DFT results

tetragonal lanthanum orthoarsenate (#141), Heᵢ defect by r2SCAN meta-GGA -> change of the cell's net moment with one He atom added 0.00 μB